First-principles data

Q: What does DFT-HSE06 give for Mo_{Y} in amorphous O60Y40 (remark: this method failed its lab check; a learned potential made the glass)?
A: The standard deviation over sites of the transition level above valence band (+3/+2) is 0.27 eV, the standard deviation over sites of the transition level above valence band (+2/+1) is 0.26 eV, the standard deviation over sites of the transition level above valence band (+1/0) is 0.23 eV and the standard deviation over sites of the transition level above valence band (0/-1) is 0.34 eV.

Q: What does r2SCAN+rVV10 give for cubic Rb2NaEuCl6 (Fm-3m)?
A: The distance to the next valence band of its spin is 0.00 eV and the distance to the valence top of the other spin is 0.22 eV.

Q: What does r2SCAN+rVV10 shifted to the HSE06 gap give for hexagonal Rb5CuAs2 (P63/mmc)?
A: The refractive index at long wavelengths is 2.43, the electronic permittivity is 5.93, the refractive index at 589 nm is 3.23, the birefringence at long wavelengths is 0.436, the birefringence at 589 nm is 1.282 and the onset of direct absorption at 1 per μm is 1.46 eV.

Task: estimate the r2SCAN+rVV10 result for patronite VS4 (C2/c).
Answer: density 2.83 g/cm³, energy above competing phases -28 meV/atom and cohesive energy 4.11 eV/atom
Experiment gives it a density of 2.81 g/cm³ (patronite).

Task: estimate the DFT-r2SCAN result for monoclinic NaRuO2 (C2/m).
Answer: states at the Fermi level 0.11 per eV per atom

Q: What does r2SCAN+rVV10 give for GaAl4Sb5 (Imm2)?
A: The elastic constant (C44) is 41.7 GPa, the elastic constant (C55) is 41.8 GPa and the elastic constant (C66) is 22.8 GPa.

Q: What does r2SCAN+rVV10 give for orthorhombic Sr3ZnAl (Cmcm)?
A: The interband ε2 (3 eV) is 4.4 and the interband ε2 (5 eV) is 3.6.

Q: What does DFT-r2SCAN give for tetragonal Ti2FeCo (P4/mmm)?
A: The resistivity times mean free path along worst axis is 12.1 ×10⁻¹⁶ Ω m² and the spin polarisation of current is 67 %.

Task: estimate the DFT-r2SCAN result for the (20-1) surface of Cu2CdSnSeS3 (Cm) (ending in Cu2SeS over CdSnS2).
Answer: work function 5.63 eV

Task: estimate the DFT-r2SCAN result for cubic Ni7Ge (Fm-3m).
Answer: colour CIELAB (L*) 83, colour CIELAB (a*) 0.00, colour CIELAB (b*) 1 and colour CIELAB (C*) 1

Q: What does DFT-r2SCAN give for monoclinic RhPt4In (C2/m)?
A: The electrons per atom (filled shells, Rh 4d) is 8.3, the band centre from the Fermi level (filled shells, Rh 4d) is -2.41 eV, the electrons per atom (filled shells, Pt 5d) is 9.0, the band centre from the Fermi level (filled shells, Pt 5d) is -3.28 eV, the electrons per atom (filled shells, In 5s) is 1.1 and the band centre from the Fermi level (filled shells, In 5s) is -7.10 eV.

Q: What does r2SCAN+rVV10 give for the 121Sb Mössbauer spectrum of La8Bi3SbTe4 (R-3m)?
A: The isomer shift against InSb (Sb) is 1.22 mm/s, the quadrupole coupling (Sb) is -0.63 mm/s, the field gradient Vzz (Sb) is 1.44 ×10²¹ V/m² and the field gradient's asymmetry (Sb) is 0.00.

Task: estimate the DFT-r2SCAN result for Mn_{Ti} in tetragonal TiZn (P4/mmm) (1 in every 16 substituted).
Answer: lattice constant a 2.816 Å, lattice constant c 3.860 Å, mean distance from the doped site to its 12 nearest neighbours 2.775 Å and change in volume per atom 0.660 %

Q: What does r2SCAN with HSE06 band edges give for N_{i} in triclinic Ca4TiN4 (P-1)?
A: The transition level below conduction band (+2/+1) is 2.34 eV, the transition level above valence band (+1/0) is 0.80 eV, the transition level below conduction band (+1/0) is 1.69 eV, the transition level above valence band (0/-1) is 1.67 eV and the transition level below conduction band (0/-1) is 0.81 eV.

Task: estimate the DFT-r2SCAN result for orthorhombic MoNi3(001) surface (Pmmn) (spin polarization neglected).
Answer: work function 4.88 eV

Q: What does DFT-HSE06 give for tetragonal Ti3ReNi2 (P4/mmm)?
A: The density of states within about 0.4 eV of the Fermi level is 0.695 states/eV per atom and the highest zone-centre vibration of the computed cell is 334.0 cm⁻¹.